DFT results

PdCuZnAl [F$\bar{4}$3m] was studied in r²SCAN+rVV10, where its cell volume V (16 atoms) equals 213.0 Å³ and its volume per atom equals 13.31 Å³.
Ba2CdGe2O7 [P-421m] was studied in PBEsol, where its cell volume V equals 409.5 Å³ and its number of atoms in the cell equals 24.
Ta$_2$FeZn [P4/mmm] was studied in OFR2, where its cell volume V equals 58.81 Å³, its number of formula units Z equals 1 and its volume per atom equals 14.70 Å³.
SiF$_4$ [C2/c] was studied in rVV10, where its cell volume V (20 atoms) equals 278.0 Å³ and its volume per atom equals 13.90 Å³.
Within PBEsol, MgRuAl [Pmmm] is found to have a cell volume V (3 atoms) of 54.20 Å³ and a volume per atom of 18.07 Å³.
Within PBE, As$_4$O$_4$SeTe [C2/m] is found to have a cell volume V of 383.9 Å³, a number of atoms in the cell of 20 and a volume per atom of 19.19 Å³.
Within PET-OMat-S (machine-learned potential), AlBAs2 [P-4m2] is found to have a cell volume V (Z = 1) of 74.28 Å³.
Within PET-MAD-S 1.6 (machine-learned potential), hexagonal Na$_3$Sb [P6$_3$/mmc] is found to have a cell volume V (Z = 2) of 232.3 Å³.
MgVF$_6$ [Fm$\bar{3}$m] was studied in PBEsol, where its cell volume V equals 444.6 Å³ and its number of formula units Z equals 4.
Within r²SCAN+rVV10, Y$_6$Sn$_2$BiTe$_3$ [C2/m] is found to have a cell volume V of 718.8 Å³, a number of atoms in the cell of 24 and a volume per atom of 29.95 Å³.
Sr$_2$Pd$_2$TeSeO$_{12}$ [C2] was studied in r²SCAN+rVV10, where its cell volume V equals 483.8 Å³ and its number of formula units Z equals 2.
Sc$_4$ZnCd$_3$Sn$_4$ [Imm2] was studied in PET-MAD-S 1.6 (machine-learned potential), where its cell volume V equals 512.1 Å³ and its number of atoms in the cell equals 24.
AuCu$_3$Sn$_4$ [C2/m] was studied in PBE, where its cell volume V equals 327.4 Å³ and its number of formula units Z equals 2.
SrLa$_3$SbSe$_4$ [C2/c] was studied in r2SCAN, where its cell volume V (72 atoms) equals 2097 Å³ and its volume per atom equals 29.13 Å³.
ScHfCo$_4$ [F$\bar{4}$3m] was studied in WC, where its cell volume V equals 310.9 Å³, its number of formula units Z equals 4 and its volume per atom equals 12.95 Å³.
Within r2SCAN, KNdTi$_2$O$_6$ [P2/m] is found to have a cell volume V (10 atoms) of 152.0 Å³ and a volume per atom of 15.20 Å³.